First-principles data

Calculations on Pt4CoSc5 [#123] with r²SCAN yield a density of 10.2 g/cm³.